{"compound": "CSi3", "space_group": "R-3m", "method": "SevenNet-0 (machine-learned potential)", "volume of the conventional unit cell (hexagonal axes) [Å³]": 343.0, "number of atoms in the cell": 24}